Computed values

Compound & Space group & Method & Remark & Magnetic moment [μB per formula unit] \\
\hline
monoclinic Ti2Y2O7 & P2_1/c, No. 14 & DFT (r2SCAN) & - & 0.00 \\
CoPtPdCu & F-43m & r2SCAN+rVV10 & another spin order may be lower & 2.66 \\
SrEuTi2O6 & Fm-3m & WC & another spin order may be lower & 6.81 \\
cubic Co4NbMn & F-43m, No. 216 & DFT (r2SCAN) & - & 9.21 \\
BaMg9Ag2 & I41/amd & DFT (r2SCAN) & - & 0.00 \\
trigonal Fe3Br5F & P31m, No. 157 & r2SCAN+U+rVV10 & - & 0.00 \\
TiAu2Cu & P4mm & hybrid DFT (HSE06) & another spin order may be lower & 1.22 \\
monoclinic Co7Nb2 & C2/m, No. 12 & DFT (r2SCAN) & another spin order may be lower & 8.90 \\
rhombohedral Al8Be2SiO16 & R3m, No. 160 & DFT (r2SCAN) & - & 0.00 \\
hexagonal Pb3Gd5C & P-6c2, No. 188 & PBE+U & another spin order may be lower & 22.04 \\
rhombohedral Co2IO6 & R3, No. 146 & DFT (r2SCAN) & - & 0.00 \\
Fe5Pt3Ni4 & Pm & DFT (r2SCAN) & another spin order may be lower & 18.97 \\
orthorhombic V2Co4SiGe3 & Amm2, No. 38 & HISS & doubtful: the cells may be in different spin or electronic states, so their differences needn't come from the stated change; another spin order may be lower & 8.82 \\
tetragonal Al2NiCo & P4/mmm, No. 123 & DFT (PBEsol) & - & 0.49 \\
cubic Al20Cr2U & Fd-3m, No. 227 & DFT (r2SCAN) & - & 5.65 \\
orthorhombic Mo3NaS3 & Imma, No. 74 & r2SCAN+rVV10 & - & 0.00 \\
Mn4NiO5 & Amm2 & DFT (r2SCAN) & another spin order may be lower & 2.98 \\
hexagonal GaOs3Sc2 & P6_3/mmc, No. 194 & DFT (r2SCAN) & the magnetic order is undecided & 0.8 \\
rhombohedral Mg22Y6Li & R3m, No. 160 & DFT (r2SCAN) & - & 0.00 \\
orthorhombic CBr3F & Pnma, No. 62 & r2SCAN+rVV10 & - & 0.00 \\
C12H19CuN5O2S & P-1 & r2SCAN+rVV10 & - & 0.00 \\
rhombohedral GaSiSe & R-3m, No. 166 & HSE06+D3 & - & 0.00 \\
orthorhombic Rh3Fe3Si2 & Pmmm, No. 47 & DFT (r2SCAN) & - & 10.35 \\
Na3Ca2UO6 & C2/m & r2SCAN+U & - & 1.00 \\